Calculated properties

At the r2SCAN level, CsLaS2 (space group R-3m, #166) shows a cell volume (hexagonal axes) of 394.5 Å³, a number of formula units Z of 3 and a volume per atom of 32.88 Å³.
According to rev-vdW-DF2, half-Heusler IrSnTa has a cell volume of 242.1 Å³ and a number of formula units Z of 4.
At the r2SCAN level, Ba4Hf3O10 (space group I4/mmm) shows a volume of the conventional unit cell (34 atoms) of 526.0 Å³.
At the PBE+D3 level, HgSeTeZn (space group Pmm2, #25) shows a cell volume V of 114.2 Å³ and a number of formula units Z of 1.
At the LDA level, MoN3V2 (space group R32, #155) shows a volume of the unit cell (hexagonal axes) of 158.2 Å³ and a number of formula units Z of 3.
At the r2SCAN level, Pa2GeAs3 (space group P-4m2) shows a unit cell volume of 130.9 Å³ and a number of atoms in the cell of 6.
At the PET-OMat-S (machine-learned potential) level, Fe3CoPdNi (space group Amm2) shows a conventional cell volume (Z = 2) of 136.0 Å³.
At the MS2 level, cubic N4Si3 shows a unit-cell volume of 460.3 Å³, a number of formula units Z of 8 and a volume per atom of 8.220 Å³.
According to r2SCAN+rVV10, InP2S6 (space group R3, #146) has a volume of the conventional unit cell (hexagonal axes, Z = 3) of 612.1 Å³ and a volume per atom of 22.67 Å³.
According to PET-OMAD-S (machine-learned potential), Ta (space group Im-3m) has a conventional cell volume of 35.33 Å³, a number of atoms in the cell of 2 and a volume per atom of 17.66 Å³.
According to PET-MAD-S 1.6 (machine-learned potential), InBP2 (space group R3m) has a cell volume V (hexagonal axes, Z = 3) of 217.9 Å³.
According to r2SCAN, Mg3Sr (space group Fm-3m, #225) has a cell volume of 453.3 Å³ and a number of atoms in the cell of 16.